{"compound": "Ti8Ga2C3N3", "space_group": "No. 164", "method": "r2SCAN", "cell volume V [Å³]": 184.6, "number of atoms in the cell": 16}
{"compound": "wurtzite-derived Mg2SbN3", "method": "r2SCAN", "unit cell volume (Z = 4) [Å³]": 323.5}